Computed values

Calculations on CsCl-type ScCo with PBE yield a volumetric mass density of 5.66 g cm⁻³, a cohesive energy (E_coh) of 4.93 eV/atom and a D(EF) of 0.30 per eV per atom.
With r2SCAN+rVV10, we obtain for TiNbC [P3m1, no. 156] a volumetric mass density of 6.26 g cm⁻³, a cohesive energy (E_coh) of 7.11 eV/atom and a D(EF) of 0.56 per eV per atom.
With PBE, we obtain for Pd2O3 [Cmmm] a volumetric mass density of 7.38 g cm⁻³, a ΔE vs. competing phases of -6 meV atom⁻¹, a cohesive energy (E_coh) of 3.76 eV/atom and a D(EF) of 0.36 per eV per atom.
Experiment gives PtO2 (P-3m1) a density of 10.2 g/cm³. With r2SCAN+rVV10, we obtain for beta-PtO2 [Pnnm] a volumetric mass density of 11.84 g cm⁻³, a ΔE vs. competing phases of -196 meV atom⁻¹ and a cohesive energy (E_coh) of 4.61 eV/atom.
Calculations on GdYb4O4 [I4/m] with r2SCAN yield a volumetric mass density of 10.75 g cm⁻³, a ΔE vs. competing phases of 89 meV atom⁻¹, a cohesive energy (E_coh) of 5.34 eV/atom and a D(EF) of 0.39 per eV per atom.
Calculations on NaYGa4 [P-6m2, no. 187] with r2SCAN yield a volumetric mass density of 5.49 g cm⁻³, a cohesive energy (E_coh) of 3.25 eV/atom and a D(EF) of 0.07 per eV per atom.
Calculations on Co3O(SeO4)(OH)4 [P1] with r2SCAN+U yield a volumetric mass density of 4.18 g cm⁻³.
Calculations on Ti3C2 [Immm] with PBEsol yield a volumetric mass density of 4.70 g cm⁻³ and a D(EF) of 0.55 per eV per atom.